Computed values

Ca3Y2C10 in Immm, #71
functional: DFT-r2SCAN
total magnetic moment: 0.00 μB per formula unit

Ti6Sn3N4 in P-6m2, #187
functional: DFT-r2SCAN
magnetic moment: 0.00 μB per formula unit